Simulation summary

Formula, Space group, System, Theory, Remark, Result
Ga4AlP3As2, R3m, under biaxial strain of -1.5% in the (10-10) plane, GGA-PBEsol, without LO-TO splitting, highest phonon wavenumber at q = 0 (without LO–TO splitting) 434 cm-1
MnFe3B4, C2/m, -, GGA-PBEsol, -, E_form -0.49 eV atom⁻¹
Tl2PbZrS4, C2/c, -, r2SCAN with spin–orbit coupling, "The undoped crystal's own electrons and holes change the coefficient by 10 μV/K or more up to 10¹⁸ per cm³ at 900 K, and the second set's often at heavier doping and lower temperature too. Those values hang on the gap, and on giving electrons and holes the same relaxation time. r2SCAN usually makes a gap too narrow. HSE06 gives these bands a gap of 1.19 eV", Seebeck coefficient at zero doping and 600 K with 1/τ(E) ∝ DOS(E) -83 μV/K; Seebeck coefficient at zero doping and 900 K with 1/τ(E) ∝ DOS(E) -60 μV/K
CuGeSiP3, Cm, -, PET-OMAD-S (machine-learned potential), -, E_form -0.17 eV atom⁻¹
Sr3Pd3Si, C2/m, -, r²SCAN, -, Pd 4d PDOS per atom integrated over occupied states 9.6; centroid of the occupied Pd 4d PDOS (E_F = 0) -2.98 eV; Si 3p PDOS per atom integrated over occupied states 3.3; centroid of the occupied Si 3p PDOS (E_F = 0) -2.91 eV
YPt4Au, F-43m, -, r²SCAN, -, EFG tensor eigenvalue V_zz for Y 0.00 ×10²¹ V/m²
Ga2SeS, Cm, -2% strain applied along the [100] axis, r2SCAN+D3(BJ), -, calculated bandgap energy 1.37 eV
RhPb2/6H-SiC(000-1) contact, -, -, r²SCAN, -, interface energy E_int 1.06 J/m2